compound; space group; theory; remark; result
Nb2W2VC5; No. 156; PET-OMat-S (machine-learned potential); -; "unit cell volume 107.7 Å³; number of atoms in the cell 10; volume per atom 10.77 Å³"
NbRu2IrO8; No. 44; PBEsol; -; unit cell volume (24 atoms) 258.3 Å³
orthorhombic cordierite Mg2Al4Si5O18; -; r2SCAN; -; "unit cell volume 1557 Å³; number of atoms in the cell 116; volume per atom 13.42 Å³"
InCuO; No. 67; PBEsol; doubtful; "unit cell volume 204.3 Å³; number of atoms in the cell 12"